Calculated properties

triclinic Rb₁₀K₉InN₆₀ (No. 1); derived from HSE06, and from the study of self-trapping (r2SCAN+rVV10, with the carrier's self-interaction removed), with any spin-orbit correction; theoretical separation of the self-trapped hole level from the CBM (any SOC correction included in the gap) 1.96 eV
orthorhombic Mo₂Ca₃O₉ (No. 62); derived from HSE06, and from the study of self-trapping (r2SCAN, with the carrier's self-interaction removed), with any spin-orbit correction; theoretical separation of the self-trapped hole level from the CBM (any SOC correction included in the gap) 2.78 eV